First-principles data

When CaSiTeO6 [P312] is calculated with DFT-r2SCAN, the field gradient Vzz (Te) is 3.93 ×10²¹ V/m², the field gradient's asymmetry (Te) is 0.00, the field gradient Vzz (O) is 9.98 ×10²¹ V/m², the field gradient's asymmetry (O) is 0.78, the quadrupole coupling size (O) is 6.18 MHz and the highest NQR line (O) is 1.69 MHz.

When C28H34 [P-1] is calculated with r2SCAN+rVV10 shifted to the HSE06 gap, the refractive index at 589 nm (at 35° from c) is 1.58, the refractive index at 589 nm (at 25° from b) is 1.82 and the refractive index at 589 nm (at 54° from a) is 2.06.

When ScRuIrGa [Pmmm] is calculated with DFT-r2SCAN, the mean interband ε2 from 800 to 2500 nm is 17.

We ran DFT-r2SCAN on Zr6AuC4 [Cmcm] and found that its absorption of a small sphere in water (400 to 700 nm) is 15 μm²/μm³ and its absorption of a small sphere in water (700 to 1350 nm) is 7.4 μm²/μm³.

When CdPbF6 [R-3] is calculated with QSGW, the computed band gap is 7.39 eV.

We ran optB86b-vdW on InBiS2 [P2/c] and found that its computed band gap is 0.00 eV.

We ran r2SCAN+rVV10 on Te3SeO8(100) surface [P-1] (O termination above O and Te) and found that its empty surface states below conduction bottom is 0.23 eV and its tensile surface stress averaged over directions is 0.5 N/m.

When an Al vacancy in theta-alumina (4i site at (0.09, 0, 0.3), under the growth conditions most favorable for the defect) is calculated with r2SCAN with HSE06 band edges, the formation energy with Fermi level in mid gap is 1.85 eV.

When hcp Ru [P63/mmc] (+2% uniaxial strain along [1-100]) is calculated with GFN1-xTB (tight binding), the energy relative to the unstrained cell is 6.448 meV/atom and the uniaxial stress, positive in tension is 6.510 GPa.

We ran r2SCAN with HSE06 band edges on a Si vacancy in chalcopyrite BeSiP2 (remark: further charges may be stable) and found that its unpaired electrons (charge +2) is 0.00, its unpaired electrons (charge +1) is 1 and its unpaired electrons (charge 0) is 0.00.

When RbAlSbH [P3m1] is calculated with DFT-r2SCAN, the highest zone-centre vibration of the computed cell is 1636 cm⁻¹.

When RbWO(P2O7) [P21/c] (at 300 K) is calculated with r2SCAN+U, the frequency below which heat is carried (50%) is 49 cm-1 and the frequency below which heat is carried (90%) is 356 cm-1.

We ran DFT-r2SCAN on LaPd4Se2 [P42/mnm] and found that its mean Bader charge (La) is 1.69 e, its mean Bader charge (Pd) is -0.13 e and its mean Bader charge (Se) is -0.59 e.

When Im-3m Mo(111) on Fm-3m Cu(111) is calculated with r2SCAN+rVV10, the work of separation is 3.49 J/m², the shortest distance across is 2.38 Å and the contact potential is -0.95 eV.

We ran r2SCAN+rVV10 on Cs2RbBiCl6 [P21/c] and found that its formation energy is -1.95 eV per atom.

When La on Zr's site next to Mg on Zr's site in monoclinic ZrO2 [P21/c] is calculated with DFT-HSE06 (remark: the host may rearrange around La_Zr–Mg_Zr(+1); a lower state of La_Zr–Mg_Zr(+1) may be missing; the host may rearrange around Mg_Zr(+1)), the binding energy (positive if they attract) (La_Zr(0) + Mg_Zr(+1) → La_Zr–Mg_Zr(+1)) is 1.10 eV.